First-principles data

Cr2N (I41/amd) by DFT-r2SCAN → formation energy -0.42 eV per atom; vs measured: Cr2N (hexagonal, P-31m): formation enthalpy -125.5 kJ/mol (298 K)